DFT results

DFT-r2SCAN predicts that tetragonal TiMnPt₂ (P4/mmm, No. 123) has a log moment slope with log volume of 0.93 and a hydrostatic bulk modulus of 194 GPa.

DFT-r2SCAN gives EuPtAs (I41md) a log moment slope with log volume of 0.05 and a hydrostatic bulk modulus of 94.0 GPa.

DFT-r2SCAN predicts that monoclinic NiPt (C2/m, No. 12) has a log moment slope with log volume of 0.78 and a hydrostatic bulk modulus of 224 GPa.

DFT-r2SCAN predicts that monoclinic Sc₆C₃S₂ (C2/m, No. 12) has a log moment slope with log volume of 1.28 and a hydrostatic bulk modulus of 109 GPa.

DFT-r2SCAN gives tetragonal La₂ScGe₂ (P4/mbm, No. 127) a log moment slope with log volume of 2.42 and a hydrostatic bulk modulus of 68.6 GPa.

r2SCAN+U predicts that cubic CuNi₂O₄ (Fd3̄m, No. 227) has a log moment slope with log volume of 1.23 and a hydrostatic bulk modulus of 189 GPa.

DFT-r2SCAN predicts that tetragonal CrPdPt₂ (P4/mmm, No. 123) has a log moment slope with log volume of 0.68 and a hydrostatic bulk modulus of 208 GPa.

DFT-r2SCAN predicts that HfFe4In (F-43m) has a log moment slope with log volume of 1.09 and a hydrostatic bulk modulus of 131 GPa.

DFT-r2SCAN predicts that tetragonal MnNi₉Sn₂ (P4/mmm, No. 123) has a log moment slope with log volume of 1.00 and a hydrostatic bulk modulus of 182 GPa.

DFT-r2SCAN gives orthorhombic VRhGe (Pnma, No. 62) a log moment slope with log volume of 1.26 and a hydrostatic bulk modulus of 163 GPa.

DFT-r2SCAN predicts that cubic La₅Fe₃Al₂ (I2₁3, No. 199) has a log moment slope with log volume of 1.55 and a hydrostatic bulk modulus of 43.1 GPa.

r2SCAN+U predicts that rhombohedral Mn₃Sb(PO₄)₆ (R3, No. 146) has a log moment slope with log volume of 0.16 and a hydrostatic bulk modulus of 76.0 GPa.

DFT-r2SCAN predicts that monoclinic Ce₃Ru₂In₃ (C2/m, No. 12) has a log moment slope with log volume of -0.44 and a hydrostatic bulk modulus of 66.9 GPa.

r2SCAN+rVV10 gives La3YSb2 (Immm) a log moment slope with log volume of 2.55 and a hydrostatic bulk modulus of 55.1 GPa.

r2SCAN+rVV10 gives rhombohedral La₂FeSi (R3m, No. 160) a log moment slope with log volume of 0.55 and a hydrostatic bulk modulus of 29.6 GPa.

DFT-r2SCAN gives monoclinic ScTi₂Se₄ (C2/m, No. 12) a log moment slope with log volume of 1.15 and a hydrostatic bulk modulus of 65.9 GPa.

r2SCAN+rVV10 gives monoclinic Zr₂VTe₆ (C2/m, No. 12) a log moment slope with log volume of 0.14 and a hydrostatic bulk modulus of 28.6 GPa.

DFT-r2SCAN gives orthorhombic Ti₇Zn₂In₃ (Fmmm, No. 69) a log moment slope with log volume of 1.28 and a hydrostatic bulk modulus of 102 GPa.

DFT-r2SCAN gives cubic Zr₄Co₇Si₆ (Im3̄m, No. 229) a log moment slope with log volume of 4.44 and a hydrostatic bulk modulus of 189 GPa.

DFT-r2SCAN predicts that tetragonal Ti₈Nb₂CrSb₅ (I422, No. 97) has a log moment slope with log volume of 3.50 and a hydrostatic bulk modulus of 123 GPa.

DFT-r2SCAN predicts that L12 MnPd₃ has a log moment slope with log volume of 0.26 and a hydrostatic bulk modulus of 162 GPa.

r2SCAN+rVV10 predicts that VW3Se8 (P-6m2) has a log moment slope with log volume of 0.51 and a hydrostatic bulk modulus of 34.9 GPa.

r2SCAN+U predicts that TlMo6O17 (P-3m1) has a log moment slope with log volume of 1.19 and a hydrostatic bulk modulus of 56.4 GPa.

r2SCAN+rVV10 predicts that cubic La₄N (Pm3̄m, No. 221) has a log moment slope with log volume of 7.00 and a hydrostatic bulk modulus of 45.7 GPa.